First-principles data

crystal	space group	theory	result
potassium bismuth indium oxide (K4BiIn3O8)	R-3m, rhombohedral	r²SCAN	conduction-band effective mass parallel to the ab plane 0.50 m0; c-axis electron effective mass 0.64 m0
C12H11N3O3	P-1, triclinic	r2SCAN+rVV10	me* at 19° from b 2.4 m0; electron effective mass m* along a direction tilted 20° from the reciprocal axis a* 10 m0; me* (10° from c*) 11 m0